* K2Na3LiSb2 (P-4m2): r2SCAN with spin-orbit coupling ΔE_valley (VBM, r2SCAN) 0.000 meV
* GaOs3SiP (P2_12_12_1): r2SCAN with spin-orbit coupling ΔE_valley (VBM, r2SCAN) 316 meV